Simulation summary

monoclinic Na2Cd2SSe2 in C2/m / DFT (PBEsol) / conventional cell volume (14 atoms) 367.1 Å³ / volume per atom 26.22 Å³
cubic Tl3VSe4 in I-43m / DFT (r2SCAN) / unit cell volume 479.2 Å³ / number of atoms in the cell 16
rhombohedral CoAuSn4 in R-3m / DFT (r2SCAN) / cell volume (hexagonal axes) 398.2 Å³ / number of atoms in the cell 18 / volume per atom 22.12 Å³
Fe7Pd in I4/mmm / r2SCAN+rVV10 / unit cell volume 194.5 Å³ / number of formula units Z 2
orthorhombic Mg3Hg2Se5 in Imm2 / DFT (r2SCAN) / unit cell volume 548.2 Å³ / number of formula units Z 2 / volume per atom 27.41 Å³
Rh2Sn3Pb in Fmm2 / HSE12 / unit cell volume (24 atoms) 476.5 Å³
orthorhombic MnFePtCo5 in Pmmm / DFT (PBEsol) / volume of the unit cell 90.59 Å³ / number of atoms in the cell 8
trigonal Cr5Ge in P-3m1 / DFT (r2SCAN) / unit cell volume 79.14 Å³ / number of atoms in the cell 6 / volume per atom 13.19 Å³
orthorhombic TiNb14Mo in Cmmm / DFT (r2SCAN) / volume of the unit cell 569.0 Å³ / number of formula units Z 2
monoclinic Na2CuV2O4F6·2H2O in P21/c / DFT (r2SCAN) / unit cell volume (42 atoms) 434.7 Å³ / volume per atom 10.35 Å³
trigonal Sr3ZnBi2O9 in P-3m1 / DFT (r2SCAN) / conventional cell volume (Z = 1) 210.2 Å³
hexagonal Li8O(O2)3 in P-6m2 / DFT (r2SCAN) / unit cell volume 119.9 Å³ / number of atoms in the cell 15